| compound | space group | case | theory | result |
|---|---|---|---|---|
| Sc4Zr2Al2ON | I4/mmm, no. 139 | - | hybrid DFT (HSE06) | lowest Γ-point phonon frequency excluding acoustic modes (imaginary reported as negative) 99.31 cm^-1 |
| ordered W0.5Mo0.5 | Amm2, no. 38 | neutral molybdenum vacancy defect (site 1 of 3), 36-atom simulation cell | DFT (r2SCAN) | mean outward relaxation of the nearest neighbours around the defect -0.016 angstrom; largest atomic shift in the host crystal 0.029 angstrom |